Within r2SCAN meta-GGA, Pd7SnBi2As2 [I4/mmm] is found to have an ε_1 at 633 nm of -16 and an Im(ε) at 633 nm of 25.

LaBiScO2 [Cmcm] was studied in r2SCAN meta-GGA, where its ε_1 at 633 nm equals 3.6 and its Im(ε) at 633 nm equals 1.7.

Within r2SCAN meta-GGA, Mg2AgIn8 [P4/mmm] is found to have an ε_1 at 633 nm of -38 and an Im(ε) at 633 nm of 18.

LaNiPt2Al4 [R-3m] was studied in r2SCAN meta-GGA, where its ε_1 at 633 nm equals -2.4 and its Im(ε) at 633 nm equals 11.

Within r2SCAN meta-GGA, Zr6RuZn [I4/mmm] is found to have an ε_1 at 633 nm of -5.1 and an Im(ε) at 633 nm of 27.

Within r2SCAN meta-GGA, Ag5Au2Sn [Pbam] is found to have an ε_1 at 633 nm of -18 and an Im(ε) at 633 nm of 13.

ScIn7 [Fm-3m] was studied in r2SCAN meta-GGA, where its ε_1 at 633 nm equals -29 and its Im(ε) at 633 nm equals 25.

Within r2SCAN meta-GGA, ZrWFe4 [F-43m] is found to have an ε_1 at 633 nm of 0.68 and an Im(ε) at 633 nm of 31.

Zr6GeAs3P2 [C2/m] was studied in r2SCAN meta-GGA, where its ε_1 at 633 nm equals 3.2 and its Im(ε) at 633 nm equals 15.

SrAg2In [P63/mmc] was studied in r2SCAN meta-GGA, where its ε_1 at 633 nm equals -4.3 and its Im(ε) at 633 nm equals 5.8.

Within r2SCAN meta-GGA, TiVNi6 [P-6m2] is found to have an ε_1 at 633 nm of -0.99 and an Im(ε) at 633 nm of 44.

Within r2SCAN meta-GGA, VMnRuGa [F-43m] is found to have an ε_1 at 633 nm of 5.6 and an Im(ε) at 633 nm of 34.